DFT results

At the r2SCAN level, Ta<sub>5</sub>Os<sub>3</sub>C in #193 shows a magnetic moment per atom of 0.0 μB/atom.

At the r2SCAN level, YScPd<sub>2</sub> in #225 shows a magnetic moment per atom of 0.0 μB/atom.

According to r2SCAN, YAlO<sub>3</sub> in #185 has a magnetic moment per atom of 0.0 μB/atom.

At the r2SCAN+rVV10 level, CsInPo2 in C2/c shows a magnetic moment per atom of 0.0 μB/atom.

At the r2SCAN+rVV10 level, CsCuUSe<sub>3</sub> in #63 (remark: the magnetic order is undecided) shows a magnetic moment per atom of 0.3 μB/atom.

At the r2SCAN+U level, RbFe2SbO5 in P2/c shows a magnetic moment per atom of 0.0 μB/atom.

At the r2SCAN level, TiMoP in #189 shows a magnetic moment per atom of 0.0 μB/atom.

According to r2SCAN, KPbVO4 in Ama2 has a magnetic moment per atom of 0.0 μB/atom.

At the r2SCAN level, K<sub>3</sub>BiO<sub>4</sub> in #13 shows a magnetic moment per atom of 0.0 μB/atom.

At the r2SCAN+rVV10 level, Li2MnO2 in Immm shows a magnetic moment per atom of 0.0 μB/atom.

At the r2SCAN+U level, Mn<sub>2</sub>OCl<sub>2</sub> in #43 shows a magnetic moment per atom of 0.0 μB/atom.

According to r2SCAN, CsCuMgS2 in I-4m2 has a magnetic moment per atom of 0.0 μB/atom.

At the r2SCAN level, ScP<sub>3</sub>O<sub>8</sub>F<sub>2</sub> in #5 shows a magnetic moment per atom of 0.0 μB/atom.

According to r2SCAN, Ru<sub>2</sub>NbAl in #225 has a magnetic moment per atom of 0.0 μB/atom.

At the r2SCAN level, BaSi<sub>2</sub>B<sub>2</sub>O<sub>8</sub> in #62 shows a magnetic moment per atom of 0.0 μB/atom.

At the r2SCAN+rVV10 level, RhSCl in #156 shows a magnetic moment per atom of 0.0 μB/atom.

At the r2SCAN level, NaCaIrH<sub>6</sub> in #216 shows a magnetic moment per atom of 0.0 μB/atom.

According to r2SCAN+rVV10, In<sub>2</sub>(CH<sub>3</sub>)<sub>4</sub>(B<sub>12</sub>H<sub>12</sub>) in #2 has a magnetic moment per atom of 0.0 μB/atom.

According to r2SCAN+rVV10, SrLaSn2As in P21/m has a magnetic moment per atom of 0.0 μB/atom.

According to r2SCAN+rVV10, NaGaCl<sub>4</sub> in #82 has a magnetic moment per atom of 0.0 μB/atom.

According to PBE, ScMgAg in P-62m has a magnetic moment per atom of 0.0 μB/atom.

According to HSE06+D3, HgAuSBr in #51 has a magnetic moment per atom of 0.0 μB/atom.

According to r2SCAN, Pa<sub>2</sub>Ru<sub>3</sub>Os<sub>2</sub>B<sub>4</sub> in #69 (remark: the magnetic order is undecided) has a magnetic moment per atom of 0.0 μB/atom.

According to PBE, IrF<sub>9</sub> in #164 has a magnetic moment per atom of 0.0 μB/atom.

At the r2SCAN+D3 level, α-BiB3O6 in C2 shows a magnetic moment per atom of 0.0 μB/atom.

At the r2SCAN level, K<sub>6</sub>Na<sub>4</sub>Ba<sub>2</sub>O<sub>7</sub> in #164 shows a magnetic moment per atom of 0.0 μB/atom.

According to r2SCAN+D4, NbOF<sub>2</sub> in #5 has a magnetic moment per atom of 0.0 μB/atom.

According to r2SCAN+rVV10, alpha-Zr<sub>2</sub>N<sub>2</sub>S has a magnetic moment per atom of 0.0 μB/atom.

According to r2SCAN, Mn<sub>4</sub>Co<sub>3</sub>Al in #38 has a magnetic moment per atom of 1.2 μB/atom.

According to r2SCAN+U, Ba<sub>4</sub>Fe<sub>4</sub>O<sub>9</sub> in #35 has a magnetic moment per atom of 0.0 μB/atom.

According to r2SCAN, Ba3N2 in P-3m1 (remark: the magnetic order is undecided) has a magnetic moment per atom of 0.1 μB/atom.

At the r2SCAN level, KSb<sub>3</sub>O<sub>4</sub>I<sub>2</sub> in #1 shows a magnetic moment per atom of 0.0 μB/atom.